First-principles data

| Formula | Space group | Theory | Result |
|---|---|---|---|
| AlGaPSb | #115 | r2SCAN meta-GGA | cell volume 196.0 Å³; number of formula units Z 2 |
| GaIn5P4As2 | #156 | r2SCAN+rVV10 | cell volume (12 atoms) 305.2 Å³ |
| cesium lithium tin fluoride (CsLiSnF6) | #149 | DFT-LDA | cell volume (9 atoms) 151.6 Å³ |
| FePS | #10 | r2SCAN meta-GGA | cell volume (Z = 2) 80.40 Å³ |